{"compound": "BaK2O2", "space_group": "No. 9", "method": "HSE", "total spin moment per formula unit [μB]": 0.00}
{"compound": "VF3", "space_group": "Pm-3m", "method": "rSCAN", "net magnetic moment [μB per formula unit]": 2.0}